{"formula": "Tl3VSe4", "sg": "I-43m", "xc": "r2SCAN meta-GGA", "remark": "signs depend on the cell's orientation", "second-order nonlinear coefficient d14 [pm/V]": 24.6}
{"formula": "BaNiTeO6", "sg": "P312", "xc": "r2SCAN meta-GGA", "remark": "signs depend on the cell's orientation", "second-order nonlinear coefficient d22 [pm/V]": 12.6}
{"formula": "BaSnSi3O9", "sg": "P-6c2", "xc": "r2SCAN meta-GGA", "remark": "signs depend on the cell's orientation", "second-order nonlinear coefficient d22 [pm/V]": 0.60}
{"formula": "Pb2(BO3)Br", "sg": "P321", "xc": "r2SCAN meta-GGA", "remark": "signs depend on the cell's orientation", "second-order nonlinear coefficient d11 [pm/V]": -4.64}
{"formula": "hexagonal LiBH4", "sg": "P63mc", "xc": "r2SCAN meta-GGA", "remark": "signs depend on the cell's orientation", "second-order nonlinear coefficient d31 [pm/V]": 0.10, "second-order nonlinear coefficient d33 [pm/V]": -0.06}
{"formula": "AgAlGeSe4", "sg": "I-4", "xc": "r2SCAN meta-GGA", "remark": "signs depend on the cell's orientation", "second-order nonlinear coefficient d14 [pm/V]": -39.1, "second-order nonlinear coefficient d31 [pm/V]": 1.57}
{"formula": "CaMg2WN4", "sg": "Pmn21", "xc": "r2SCAN meta-GGA", "remark": "signs depend on the cell's orientation", "second-order nonlinear coefficient d31 [pm/V]": 4.64, "second-order nonlinear coefficient d33 [pm/V]": -2.97, "second-order nonlinear coefficient d32 [pm/V]": 2.91}
{"formula": "zinc blende AgI", "xc": "r2SCAN meta-GGA", "remark": "signs depend on the cell's orientation", "second-order nonlinear coefficient d14 [pm/V]": 5.67}